DFT results

| formula | space group | functional | remark | result |
|---|---|---|---|---|
| Nb6C5(110)/Ta3N5(001) stack | - | r²SCAN+rVV10 | this method failed a lab check: work of separation | work of separation per unit area 3.50 J/m^2 |
| NpLi5O6 | C2/m | DFT-r2SCAN | - | mean atomic volume 9.5 Å^3/atom |